DFT results

V₆RhCu (Pm3̄, no. 200) / DFT (r2SCAN) / mean Bader atomic volume of vanadium 11.5 Å^3 / mean Bader atomic volume of rhodium 20.2 Å^3 / mean Bader atomic volume of copper 15.7 Å^3